Computed values

[DFT (PBEsol)] tetragonal Cl2 Li1 Na1 [I-42d, tetragonal]: formation enthalpy = -1.81 eV per atom
[PET-OMat-S (machine-learned potential)] rhombohedral Al6 Ba2 Cu1 Pd1 [R-3m, rhombohedral]: formation enthalpy = -0.34 eV per atom